r²SCAN predicts that Ca₂Ni₄GeSi₃ (space group No. 115) (remark: metallic, and in good metals electrons carry most of the heat) has a B/G ratio of 2.10, a vl of 6.10 km s⁻¹, a transverse sound velocity of 3.29 km s⁻¹, an average sound speed v_avg of 3.67 km s⁻¹, a T_Debye of 441 K and a κ_min of 1.1 W/m·K.
r2SCAN+rVV10 predicts that HfF₄·3H₂O (space group No. 14) has a B/G ratio of 2.36, a vl of 3.62 km s⁻¹, a transverse sound velocity of 1.88 km s⁻¹, an average sound speed v_avg of 2.11 km s⁻¹, a T_Debye of 301 K and a κ_min of 0.95 W/m·K.